DFT results

monoclinic PbSn3O5 (021) surface in P21, no. 4 by r2SCAN (remark: may be polar) → specific surface energy 0.05 J/m²
Na3As in P63/mmc, (0001) surface, ending in Na over NaAs by r2SCAN → specific surface energy 0.35 J/m²
triclinic Ba2P2S6 (001) surface in P-1, no. 2 by r²SCAN+rVV10 → specific surface energy 0.32 J/m²
tetragonal WMo2O6 (110) surface in P42/mnm, no. 136 by r2SCAN → specific surface energy 1.14 J/m²
HgIn2Te4 in P-42c, (101) surface by r²SCAN+rVV10 → specific surface energy 0.43 J/m²
tetragonal NbAu3 (001) surface in I4/mmm, no. 139 by r²SCAN+rVV10 → specific surface energy 1.61 J/m²
rhombohedral NiSn(BO3)2 (2-1-16) surface in R-3, no. 148 by r²SCAN+U → specific surface energy 1.29 J/m²
monoclinic LaMnOSe2 (101) surface in C2/m, no. 12, outermost layer O, subsurface Se by r2SCAN → specific surface energy 0.83 J/m²
C15 PuRh2 (110) surface, outermost layer a half-occupied layer of PuRh, subsurface Rh, PuRh, Rh, PuRh, Rh, PuRh and Rh by r2SCAN → specific surface energy 1.78 J/m²
Ba3PbO in P63/mmc, (20-21) surface by r2SCAN → specific surface energy 0.56 J/m²
orthorhombic Zn2InPN4 (110) surface in Pmn21, no. 31, outermost layer In, subsurface N by r2SCAN → specific surface energy 1.44 J/m²
Na2IrTaO6 in P21/c, (102) surface by r2SCAN → specific surface energy 1.37 J/m²